Calculated properties

rev-vdW-DF2 gives Ba2Pt2Pd2Sb3 (I-4m2) a volume of the conventional unit cell (Z = 2) of 458.7 Å³.
r2SCAN+D3(BJ) gives KSrHgSb (F-43m) a unit cell volume (Z = 4) of 516.1 Å³.
PET-OMAD-S (machine-learned potential) predicts that Hf3Zr3SiC2N3 (Cm) has a unit cell volume of 314.6 Å³ and a number of formula units Z of 2.
r2SCAN+rVV10 gives InAlSb2 (I-42d) a cell volume of 507.2 Å³ and a number of formula units Z of 4.
PET-OMAD-S (machine-learned potential) gives GaBAsSb (Immm) a unit cell volume (Z = 2) of 144.4 Å³.
PET-OMAD-S (machine-learned potential) predicts that YPt2Ge2 (I4/mmm) has a cell volume V (Z = 2) of 181.7 Å³.
PW91 gives BaPbTi2O6 (P4/mmm) a cell volume V (10 atoms) of 127.8 Å³.
DFT (LDA) predicts that hcp Ru (P63/mmc) has a unit-cell volume (2 atoms) of 26.33 Å³.